Computed values

| compound | space group | functional | atomic volume [Å^3/atom] |
|---|---|---|---|
| Na2BiOF5 | I4mm, no. 107 | LDA | 15.3 |